GGA-PBEsol run on Ti2GaB6 (R-3m) finished: lowest optical phonon at the zone centre (negative if imaginary) = 136.2 cm⁻¹
r²SCAN run on Cu2CdGeSeTe3 (Cm), +0.75% biaxial strain in the (001) plane finished: lowest optical phonon at the zone centre (negative if imaginary) = 44.91 cm⁻¹
r²SCAN+rVV10 run on CoTeI (Pmmn), +0.8% uniaxial strain along [100] finished: lowest optical phonon at the zone centre (negative if imaginary) = 53.43 cm⁻¹
r²SCAN+D3(BJ) run on rock-salt magnesium selenide, +3.6% uniaxial deformation along [001], cell otherwise fixed finished: lowest optical phonon at the zone centre (negative if imaginary) = 119.2 cm⁻¹, mean electronic relative permittivity = 5.757, long-wavelength refractive index (mean over directions) = 2.399, birefringence (extraordinary less ordinary index) = 0.019; vs experiment: unstrained MgSe (rock salt, Fm-3m): refractive index = 2.44 (at 589 nm); unstrained MgSe (rock-salt, Fm-3m): electronic permittivity = 5.95
GGA-PBEsol run on CaMgIn (P4/nmm), at 3 GPa finished: lowest optical phonon at the zone centre (negative if imaginary) = 74.88 cm⁻¹
r²SCAN run on In5Ga2P5As2 (R3m), pressurized to 2 GPa finished: lowest optical phonon at the zone centre (negative if imaginary) = 30.51 cm⁻¹
GGA-PBEsol run on YV2Ga2 (I4/mmm), pressurized to 5 GPa finished: lowest optical phonon at the zone centre (negative if imaginary) = 149.7 cm⁻¹
PET-MAD-S 1.6 (machine-learned potential) run on MgHf2Zr (P4mm) finished: lowest optical phonon at the zone centre (negative if imaginary) = 88.78 cm⁻¹
GGA-PBEsol run on CdCuOS (P4/nmm), biaxial ε∥ = +1.5%, (100) plane finished: lowest optical phonon at the zone centre (negative if imaginary) = 25.01 cm⁻¹
GGA-PBEsol run on In2AlNAs2 (Cm) finished: lowest optical phonon at the zone centre (negative if imaginary) = 61.05 cm⁻¹
GGA-PBEsol run on gamma-Si3N4 (Fd-3m), +1.8% shear strain between [001] and [110] finished: lowest optical phonon at the zone centre (negative if imaginary) = 306.4 cm⁻¹, mean electronic relative permittivity = 5.318, long-wavelength refractive index (mean over directions) = 2.306; vs experiment: unstrained Si3N4 (amorphous): electronic permittivity = 3.8, refractive index = 2.05 (infrared)
HSE run on In2Ga3P2As3 (Imm2), biaxial ε∥ = +2%, (001) plane finished: lowest optical phonon at the zone centre (negative if imaginary) = 54.06 cm⁻¹
LDA run on zirconium trisulphide (ZrS3) (P2_1/m) finished: lowest optical phonon at the zone centre (negative if imaginary) = 76.08 cm⁻¹
GGA-PBEsol run on Pb3C2Ge (Imm2) finished: lowest optical phonon at the zone centre (negative if imaginary) = 44.15 cm⁻¹
r²SCAN run on Ni2CuAl3 (P-3m1), lattice fixed to that of Pd2CuAl3 finished: lowest optical phonon at the zone centre (negative if imaginary) = 80.45 cm⁻¹
GGA-PBEsol run on YNi3Cu2 (P6/mmm), biaxial ε∥ = +0.75%, (0001) plane finished: lowest optical phonon at the zone centre (negative if imaginary) = 64.50 cm⁻¹
r²SCAN run on yttrium orthoniobate (YNbO4) (P2/c), +2.4% uniaxial deformation along [100], cell otherwise fixed finished: lowest optical phonon at the zone centre (negative if imaginary) = 134.3 cm⁻¹
PET-MAD-S 1.6 (machine-learned potential) run on Ti3SiN2 (P6_3/mmc) finished: lowest optical phonon at the zone centre (negative if imaginary) = 92.11 cm⁻¹
GGA-PBEsol run on PdPt5Ag2 (Immm), uniaxially strained by -1.6% along [001] finished: lowest optical phonon at the zone centre (negative if imaginary) = 83.09 cm⁻¹
HSE run on caesium zirconium chloride (Cs2ZrCl6) (P-3m1), +1.5% uniaxial deformation along [1-100], cell otherwise fixed finished: lowest optical phonon at the zone centre (negative if imaginary) = 33.90 cm⁻¹
HSE run on LaRuCoAs2 (I-4m2) finished: lowest optical phonon at the zone centre (negative if imaginary) = 102.7 cm⁻¹
GGA-PBEsol run on Ca4AuCu (I422) finished: lowest optical phonon at the zone centre (negative if imaginary) = -43.89 cm⁻¹
r²SCAN run on CuNiSi4 (R-3m) finished: lowest optical phonon at the zone centre (negative if imaginary) = 87.19 cm⁻¹
GGA-PBEsol run on Na2SrS2 (P-3m1) finished: lowest optical phonon at the zone centre (negative if imaginary) = 124.3 cm⁻¹, mean lattice thermal conductivity at 300 K = 3.454 W/(m K), lattice thermal conductivity across the c axis at 300 K = 3.697 W/(m K), lattice thermal conductivity along the c axis at 300 K = 2.966 W/(m K), mean lattice thermal conductivity at 300 K with a single isotope of each element = 3.462 W/(m K), mean electronic relative permittivity = 4.074